* monoclinic Tl3Pb2NpS6 [No. 12]: r²SCAN+rVV10 shifted to the HSE06 gap long-wavelength limit of the optical refractive index n_∞ 3.09, high-frequency relative permittivity 9.54, optical constant n at 589 nm 3.13, static electronic birefringence 0.163, optical anisotropy Δn (589 nm) 0.432, direct absorption edge (α = 1 μm⁻¹) 1.41 eV